Simulation summary

Compound & Symmetry & Case & Functional & Result \\
\hline
C14H15ClN4O & P-1 & - & r²SCAN+rVV10 & electron density-of-states effective mass 10 m_e; CB effective density of states at 300 K 7.9e+20 cm⁻³; energy separation to the next conduction band 0.12 eV; mh* 12 m_e; mdh* 12 m_e; 300 K effective density of valence-band states NV 9.9e+20 cm⁻³ \\
VFeCoBe & F-43m & temperature: 300 & HSE06 & HSE06 BTE lattice thermal conductivity κL in the best-conducting direction at 300 K 83.17 W/mK; directionally averaged lattice thermal conductivity κL of the isotopically pure crystal at 300 K from the HSE06 phonon BTE 84.55 W/mK; four-phonon scattering rate normalized to the total rate for heat-carrying phonons at 300 K (BTE at the HSE06 level) 3.0 %; Λ50 at 300 K (phonon BTE, HSE06) 114.1 nm; lattice thermal conductivity κa at 300 K (Boltzmann transport, HSE06 hybrid functional) 83.17 W/mK; phononic thermal conductivity κph parallel to the crystallographic b axis at 300 K from the BTE at the HSE06 level 83.17 W/mK \\